defect chalcopyrite In2ZnSe4 (100), terminated by Se over Se and ZnIn2, from the bulk band edges; HSE06; E_vac − E_VBM 6.91 eV
SiSeS (100) (space group C2/m), terminated by Se over S, from the bulk band edges; r2SCAN+rVV10; E_vac − E_VBM 6.06 eV
LiClO4·3H2O (10-10) (space group P63mc), terminated by half a plane of Li over 2 H, from the bulk band edges; HSE06; E_vac − E_VBM 8.80 eV
cubic perovskite AlLaO3 (110), terminated by half a plane of O over LaAlO, from the bulk band edges; r2SCAN; E_vac − E_VBM 6.68 eV
TiCuAgTe3 (40-1) (space group C2/m), terminated by AgTe over Te, from the bulk band edges; r2SCAN+rVV10; E_vac − E_VBM 4.68 eV
CaBiO2F (space group P21/m), (100) surface, ending in F over CaBi, from the bulk band edges; HSE06; E_vac − E_VBM 6.31 eV
C16H19 (001) (space group P-1); r2SCAN+rVV10; E_vac − E_VBM 3.58 eV
MgNa2Cl4 (010) (space group Pbam), terminated by Cl over Mg, from the bulk band edges; HSE06; E_vac − E_VBM 8.43 eV